When Cd₈PdNi₃ (Pm3̄m) (on the lattice of Ni3PdIn8) is calculated with SCAN, the computed energy gap is 0.00 eV.
We ran HSE06 on Nd₄Si₃S₁₂ (R3c) (remark: 4f levels left out) and found that its computed energy gap is 3.00 eV.
When Pt2SbAs (P3m1) is calculated with HSE06, the computed energy gap is 0.00 eV.
We ran r²SCAN on TaCr₃S₈ (R3̄m) and found that its computed energy gap is 0.00 eV.
When Na4CuPd3O8 (C2/m) is calculated with HSE06, the computed energy gap is 2.24 eV.
When K₂Fe(SeO₄)₂·2H₂O (P1̄) is calculated with HSE06, the computed energy gap is 3.13 eV.
We ran HSE06 on EuNi2PH (Cmcm) and found that its computed energy gap is 0.00 eV.
When Ag3AsSe4 (Pmn21) is calculated with DD-RSH-CAM with spin-orbit coupling, the computed energy gap is 1.09 eV.
When Ta8Mo (I4/mmm) is calculated with vdW-DF-C09, the computed energy gap is 0.00 eV.
When the (100) surface plane of SnPbSe₂ (P4/nmm) (8.5 Å film) is calculated with r²SCAN, the computed energy gap is 0.90 eV.
When Sn2GeO3 (C2/c) is calculated with PBEsol, the computed energy gap is 0.00 eV.
We ran HISS on Ir₂Nb (C2/m) and found that its computed energy gap is 0.00 eV.
When Be₃MgO₄ (Cm) is calculated with HSE06, the computed energy gap is 7.50 eV.
When ThSiBr (P-3m1) is calculated with HSE06, the computed energy gap is 0.00 eV.
When NaHoF4 (I4/mcm) is calculated with r2SCAN0 (remark: 4f levels left out), the computed energy gap is 10.49 eV.
When SrLa3MgAlO8 (Amm2) is calculated with HSE06, the computed energy gap is 4.20 eV.